Simulation summary

According to revPBE, cubic Laves phase ZrCr₂ has a net magnetic moment of 0.00 μB/formula unit.
At the r²SCAN level, Mg5Tl2In12Si5Sb2As2P20 in C2 shows a magnetic moment of 0.00 μB per formula unit.
At the HSE06 level, Nb₂MoO₈ in P1 shows a net magnetic moment per f.u. of 0.00 Bohr magnetons.
At the r²SCAN level, YFe2O6 in P-31m (remark: other calculations of this phase find no net moment) shows a net magnetic moment of 5.00 μB per formula unit.
At the r2SCAN+D4 level, NbSe₂ in R3̄m shows a net magnetic moment per f.u. of 0.00 Bohr magnetons.
According to AM05, U₂Co₃Ge in P6₃/mmc has a total spin moment of 0.00 μB/formula unit.
At the r2SCAN+rVV10 level, WAl₃₁Bi₁₆P₁₆ in C2 (remark: the magnetic order is undecided) shows a magnetic moment of 1.00 μB/formula unit.
According to r²SCAN, Sc₆Ga₂N in Fm3̄m (remark: the magnetic order is undecided) has a net magnetic moment per f.u. of 1.12 Bohr magnetons.
At the r2SCAN+U+rVV10 level, Cu₉O₁₀ in P1̄ shows a total magnetic moment of 0.00 μB per formula unit.
According to HSE06, GdAuSn in F4̄3m (remark: other calculations of this phase find no net moment) has a total spin moment of 7.04 μB/formula unit.
At the HSE06 level, Mn3B2 in P4/mbm shows a magnetic moment per formula unit of 7.31 μB.
According to HSEsol, tetragonal Mo₂N has a net moment per formula unit of 0.00 μB.
At the r²SCAN level, CoPd₄Pt₄ in Cm (remark: another spin order may be lower) shows a net moment per formula unit of 4.60 μB.
According to r2SCAN+rVV10, Zr₃BeAlC₄ in R3m has a magnetic moment per formula unit of 0.00 μB.
According to r2SCAN+rVV10, CsReO₄ in Pbcn has a total spin moment per formula unit of 0.00 μB.
According to r²SCAN, LaN in I4mm has a magnetic moment per formula unit of 0.00 μB.